First-principles data

Compound & Symmetry & Theory & Result \\
\hline
TaVN2 & P4/mmm & PBE & unit cell volume (Z = 1) 39.85 Å³; volume per atom 9.962 Å³ \\
Sc$_4$CoAu$_2$Ga intermetallic & R$\bar{3}$m & r2SCAN+rVV10 & unit cell volume (hexagonal axes, Z = 3) 432.1 Å³ \\
Ta$_3$Hf$_2$W$_3$ intermetallic & Immm & PET-OMat-S (machine-learned potential) & unit cell volume 290.7 Å³; number of formula units Z 2 \\
MnFe$_3$ intermetallic & P4/mmm & PBEsol & unit cell volume 43.52 Å³; number of formula units Z 1 \\
sodium iridium oxide (NaIr$_2$O$_6$) & P$\bar{3}$1m & r²SCAN & unit cell volume (Z = 1) 116.7 Å³ \\
TaWMo$_2$ intermetallic & C2/m & r²SCAN & unit cell volume 129.6 Å³; number of formula units Z 2 \\
Ti$_2$Co intermetallic & I4/mcm & SCAN+rVV10 & unit cell volume 174.4 Å³; number of atoms in the cell 12 \\
indium oxide (In$_2$O) & Pn$\bar{3}$m & r²SCAN & unit cell volume 127.5 Å³; number of formula units Z 2 \\